First-principles data

Compound; Symmetry; Functional; Result; lab value
Fe2RhPt8; C2/m; r²SCAN; "energy above the hull (EAH) 38 meV atom⁻¹; E_coh 5.67 eV per atom; electronic density of states at the Fermi level N(EF) 0.87 per eV per atom; bare Sommerfeld coefficient 22.4 mJ/(mol K²); ρ_calc 18.18 g/cm³; spin-orbit-corrected formation energy per atom -0.180 eV per atom"; -
Sr2Rh2Cu3; C2/m; r²SCAN; "energy above the hull (EAH) 32 meV atom⁻¹; E_coh 3.89 eV per atom; electronic density of states at the Fermi level N(EF) 0.36 per eV per atom; bare Sommerfeld coefficient 5.95 mJ/(mol K²); ρ_calc 6.83 g/cm³"; -
silver indium selenide (AgInSe2); R-3m; r²SCAN; "energy above the hull (EAH) 66 meV atom⁻¹; E_coh 3.05 eV per atom; electronic density of states at the Fermi level N(EF) 0.15 per eV per atom; bare Sommerfeld coefficient 1.36 mJ/(mol K²); ρ_calc 7.00 g/cm³"; "AgInSe2 (I-42d): cohesive energy = 3.122 eV per atom (heat of atomization); AgInSe2 (chalcopyrite, I-42d): density = 5.8 g/cm³"
Y3IrAl3Si2; P-62m; r²SCAN; "energy above the hull (EAH) 0.0 meV atom⁻¹; E_coh 5.33 eV per atom; electronic density of states at the Fermi level N(EF) 0.24 per eV per atom; bare Sommerfeld coefficient 5.13 mJ/(mol K²); ρ_calc 5.69 g/cm³; spin-orbit-corrected formation energy per atom -0.930 eV per atom"; -
NbVMo4; P4/mmm; r²SCAN; "energy above the hull (EAH) 10 meV atom⁻¹; E_coh 5.72 eV per atom; electronic density of states at the Fermi level N(EF) 0.46 per eV per atom; bare Sommerfeld coefficient 6.54 mJ/(mol K²); ρ_calc 9.38 g/cm³"; -
TiCrGe; P-62m; r²SCAN; "energy above the hull (EAH) 8 meV atom⁻¹; E_coh 4.46 eV per atom; electronic density of states at the Fermi level N(EF) 0.42 per eV per atom; bare Sommerfeld coefficient 3.00 mJ/(mol K²); ρ_calc 6.34 g/cm³"; -
YSc2MgZn4; R-3m; r²SCAN; "energy above the hull (EAH) 64 meV atom⁻¹; E_coh 2.79 eV per atom; electronic density of states at the Fermi level N(EF) 0.65 per eV per atom; bare Sommerfeld coefficient 12.32 mJ/(mol K²); ρ_calc 5.01 g/cm³"; -
MnRhPdSn; I-4m2; r²SCAN; "energy above the hull (EAH) 43 meV atom⁻¹; E_coh 4.53 eV per atom; electronic density of states at the Fermi level N(EF) 0.36 per eV per atom; bare Sommerfeld coefficient 3.40 mJ/(mol K²); ρ_calc 10.07 g/cm³; spin-orbit-corrected formation energy per atom -0.515 eV per atom"; -